First-principles data

With DFT (r2SCAN), we obtain for Mg₆Ag₂Al in Immm an energy above hull of 53 meV/atom, a cohesive energy of 2.25 eV/atom, a states at Fermi level of 0.32 per eV per atom, an unenhanced Sommerfeld coefficient of 6.84 mJ/(mol K²) and a density of 3.47 g/cm³.

Calculations on MoWB₄ in Cm with PBEsol+DMFT yield an electronic heat capacity coefficient γ of 4.620 mJ/(mol K²).

With DFT (r2SCAN), we obtain for Co₃Ni in C2/m an energy above hull of 41 meV/atom, a cohesive energy of 4.69 eV/atom, a states at Fermi level of 1.04 per eV per atom, an unenhanced Sommerfeld coefficient of 9.76 mJ/(mol K²) and a density of 9.15 g/cm³.

With DFT (r2SCAN), we obtain for Zr₂CSb in P6₃/mmc an energy above hull of 13 meV/atom, a cohesive energy of 6.29 eV/atom, a states at Fermi level of 0.50 per eV per atom, an unenhanced Sommerfeld coefficient of 4.68 mJ/(mol K²), a density of 7.28 g/cm³ and a formation energy with spin-orbit coupling of -0.905 eV/atom.

Calculations on ZrCoGa in P6̄2m with PBEsol+DMFT yield an electronic heat capacity coefficient γ of 5.979 mJ/(mol K²).

With DFT (r2SCAN), we obtain for Mg₂Pt₄Si₃ in Cmce an energy above hull of 42 meV/atom, a cohesive energy of 5.24 eV/atom, a states at Fermi level of 0.32 per eV per atom, an unenhanced Sommerfeld coefficient of 6.84 mJ/(mol K²), a density of 10.8 g/cm³ and a formation energy with spin-orbit coupling of -0.761 eV/atom.

With DFT (r2SCAN), we obtain for MoAl in Cmmm a lowest optical phonon at the zone centre (negative if imaginary) of 99.54 cm⁻¹, a mean linear thermal expansion coefficient at 300 K of 7.550 10⁻⁶/K, a mean Grüneisen parameter at 300 K of 1.742, a heat capacity at constant pressure at 300 K of 45.72 J/(mol K) and an entropy at 298.15 K of 51.20 J/(mol K).

Calculations on MgCoGe in P4/nmm with PBEsol+DMFT yield an electronic heat capacity coefficient γ of 5.232 mJ/(mol K²).

Calculations on MgCuAgAu in F4̄3m with DFT (r2SCAN) yield an energy above hull of 91 meV/atom, a cohesive energy of 3.19 eV/atom, a states at Fermi level of 0.28 per eV per atom, an unenhanced Sommerfeld coefficient of 2.68 mJ/(mol K²), a density of 10.32 g/cm³ and a formation energy with spin-orbit coupling of -0.221 eV/atom.

With DFT (r2SCAN), we obtain for Ba₂CrN₃ in Cmcm an energy above hull of 97 meV/atom, a cohesive energy of 4.60 eV/atom, a states at Fermi level of 0.31 per eV per atom, an unenhanced Sommerfeld coefficient of 4.44 mJ/(mol K²) and a density of 5.49 g/cm³.

With DFT (r2SCAN), we obtain for Au₆GaGe in P1̄ an energy above hull of 95 meV/atom, a cohesive energy of 3.37 eV/atom, a states at Fermi level of 0.32 per eV per atom, an unenhanced Sommerfeld coefficient of 6.08 mJ/(mol K²), a density of 14.83 g/cm³ and a formation energy with spin-orbit coupling of 0.037 eV/atom.

Calculations on CaMgSe₂ in R3̄m with DFT (r2SCAN) yield a vibrational entropy (50 K) of 11.6 J/(mol K), a vibrational entropy (100 K) of 44.4 J/(mol K), a vibrational entropy (200 K) of 99.2 J/(mol K), a vibrational entropy (298 K) of 136.0 J/(mol K), a vibrational entropy (600 K) of 203.6 J/(mol K) and a vibrational entropy (1000 K) of 254.4 J/(mol K).

Calculations on amorphous Hf2Si2O5N2 with r2SCAN+rVV10 (remark: a learned potential made the glass) yield a vibrational entropy at 300 K of 2.02 k_B per atom and a zero-point energy of 87.1 meV/atom.

With DFT (r2SCAN), we obtain for Hf₆O in P3̄1m an energy above hull of 10 meV/atom, a cohesive energy of 6.71 eV/atom, a states at Fermi level of 0.43 per eV per atom, an unenhanced Sommerfeld coefficient of 7.14 mJ/(mol K²), a density of 13.25 g/cm³ and a formation energy with spin-orbit coupling of -0.853 eV/atom.

Calculations on monoclinic gallium(III) sulfide (Ga2S3) with DFT (r2SCAN) yield a vibrational entropy (50 K) of 14.5 J/(mol K), a vibrational entropy (100 K) of 45.0 J/(mol K), a vibrational entropy (200 K) of 100.0 J/(mol K), a vibrational entropy (298 K) of 142.0 J/(mol K), a vibrational entropy (600 K) of 223.5 J/(mol K) and a vibrational entropy (1000 K) of 286.0 J/(mol K). In the lab, Ga2S3 (Cc) shows a standard entropy of 142.3 J/(mol K) (298 K).

With DFT (r2SCAN), we obtain for Ti₂CN in P4/mmm an energy above hull of 6 meV/atom, a cohesive energy of 6.94 eV/atom, a states at Fermi level of 0.31 per eV per atom, an unenhanced Sommerfeld coefficient of 2.96 mJ/(mol K²) and a density of 5.17 g/cm³.

Calculations on Zr₉Zn₄O₃ in P6₃/mmc with DFT (r2SCAN) yield an energy above hull of 11 meV/atom, a cohesive energy of 5.37 eV/atom, a states at Fermi level of 0.53 per eV per atom, an unenhanced Sommerfeld coefficient of 19.8 mJ/(mol K²) and a density of 7.09 g/cm³.

With DFT (r2SCAN), we obtain for Y₂Ni₃AuGe₄ in P4̄m2 an energy above hull of 19 meV/atom, a cohesive energy of 4.78 eV/atom, a states at Fermi level of 0.42 per eV per atom, an unenhanced Sommerfeld coefficient of 10.0 mJ/(mol K²), a density of 8.41 g/cm³ and a formation energy with spin-orbit coupling of -0.675 eV/atom.

With PBEsol+DMFT, we obtain for Nb₂MoSe₂Te₄ in P3m1 an electronic heat capacity coefficient γ of 25.749 mJ/(mol K²).

With DFT (r2SCAN), we obtain for Sr₂PdPtAl₄ in Amm2 an energy above hull of 3 meV/atom, a cohesive energy of 4.24 eV/atom, a states at Fermi level of 0.44 per eV per atom, an unenhanced Sommerfeld coefficient of 8.32 mJ/(mol K²), a density of 5.41 g/cm³ and a formation energy with spin-orbit coupling of -0.770 eV/atom.

With DFT (r2SCAN), we obtain for Y₄NSeS₂ in P2/m an energy above hull of 82 meV/atom, a cohesive energy of 5.76 eV/atom, a states at Fermi level of 0.36 per eV per atom, an unenhanced Sommerfeld coefficient of 6.72 mJ/(mol K²) and a density of 5.24 g/cm³.

With DFT (r2SCAN), we obtain for Cu₃Ga₇Se₁₂ in Cm an energy above hull of 32 meV/atom, a cohesive energy of 3.41 eV/atom, a states at Fermi level of 0.018 per eV per atom, an unenhanced Sommerfeld coefficient of 0.9 mJ/(mol K²) and a density of 5.23 g/cm³.

With DFT (r2SCAN), we obtain for BaSrSi in Pnma a vibrational entropy (50 K) of 24.6 J/(mol K), a vibrational entropy (100 K) of 58.2 J/(mol K), a vibrational entropy (200 K) of 103.5 J/(mol K), a vibrational entropy (298 K) of 132.0 J/(mol K), a vibrational entropy (600 K) of 183.3 J/(mol K) and a vibrational entropy (1000 K) of 221.4 J/(mol K).

With DFT (r2SCAN), we obtain for V₂RhPt₅ in Amm2 an energy above hull of 22 meV/atom, a cohesive energy of 5.89 eV/atom, a states at Fermi level of 0.93 per eV per atom, an unenhanced Sommerfeld coefficient of 17.60 mJ/(mol K²), a density of 16.89 g/cm³ and a formation energy with spin-orbit coupling of -0.478 eV/atom.

Calculations on LiPtIn₂ in Fm3̄m with DFT (r2SCAN) yield an energy above hull of 21 meV/atom, a cohesive energy of 3.61 eV/atom, a states at Fermi level of 0.23 per eV per atom, an unenhanced Sommerfeld coefficient of 2.16 mJ/(mol K²), a density of 10.24 g/cm³ and a formation energy with spin-orbit coupling of -0.580 eV/atom.

With DFT (r2SCAN), we obtain for Sc₂ZrRu₃ in P3̄m1 an energy above hull of 0.0 meV/atom, a cohesive energy of 6.10 eV/atom, a states at Fermi level of 0.53 per eV per atom, an unenhanced Sommerfeld coefficient of 7.50 mJ/(mol K²) and a density of 8.09 g/cm³.

With DFT (r2SCAN), we obtain for V₄W₂Zn₃C₃ in C2/c an energy above hull of 99 meV/atom, a cohesive energy of 5.44 eV/atom, a states at Fermi level of 0.41 per eV per atom, an unenhanced Sommerfeld coefficient of 11.6 mJ/(mol K²), a density of 9.10 g/cm³ and a formation energy with spin-orbit coupling of -0.273 eV/atom.

With PBEsol+DMFT, we obtain for ZrTaNb₂Ge₂ in P4mm an electronic heat capacity coefficient γ of 6.750 mJ/(mol K²).

With DFT (r2SCAN), we obtain for La₁₂Ni₆Sb in Im3̄ an energy above hull of 12 meV/atom, a cohesive energy of 4.44 eV/atom, a states at Fermi level of 1.18 per eV per atom, an unenhanced Sommerfeld coefficient of 53.0 mJ/(mol K²), a density of 6.61 g/cm³ and a formation energy with spin-orbit coupling of -0.352 eV/atom.

Calculations on Au6Zn12Ga in R-3 with DFT (r2SCAN) yield an energy above hull of 47 meV/atom, a cohesive energy of 2.31 eV/atom, a states at Fermi level of 0.23 per eV per atom, an unenhanced Sommerfeld coefficient of 10.3 mJ/(mol K²), a density of 11.12 g/cm³ and a formation energy with spin-orbit coupling of -0.163 eV/atom.

Calculations on cadmium indium sulfide (CdIn2S4) in I4̄ with PET-OMAD-S (machine-learned potential) yield a lowest optical phonon at the zone centre (negative if imaginary) of 70.55 cm⁻¹, a mean linear thermal expansion coefficient at 300 K of 7.870 10⁻⁶/K, a mean Grüneisen parameter at 300 K of 0.462, a heat capacity at constant pressure at 300 K of 161.07 J/(mol K) and an entropy at 298.15 K of 241.29 J/(mol K). Experimentally, CdIn2S4 (Fd-3m) has a heat capacity of 166.8 J/(mol K) (300 K). Experimentally, CdIn2S4 (spinel, Fd-3m) has a linear thermal expansion coefficient of 8.4 10⁻⁶/K (298 K) and a standard entropy of 242.1 J/(mol K) (298 K, heat capacity integration).

Calculations on ZrWN₂ in Pnma with r2SCAN, harmonic yield a ratio of the lowest phonon gap's upper edge to its lower (1 if there is no gap) by r2SCAN of 1.32, a zero-point energy by r2SCAN of 64.7 meV per atom and a vibrational entropy at 298 K by r2SCAN of 80.4 J/(mol K).